DFT results

| Formula | Symmetry | Case | Functional | Minimum optical phonon frequency ω_min at the Γ point (imaginary modes negative) [1/cm] | Direction-averaged optical dielectric constant | Static refractive index n(0) averaged over directions | Extraordinary minus ordinary refractive index | lab value |
|---|---|---|---|---|---|---|---|---|
| rocksalt strontium oxide | Fm-3m | biaxial ε∥ = +0.8%, (001) plane | DFT (PBEsol) | 188.0 | 3.880 | 1.970 | 0.002 | unstrained SrO (Fm-3m): refractive index 1.87 (average index); unstrained SrO (rock-salt, Fm-3m): electronic permittivity 3.2 |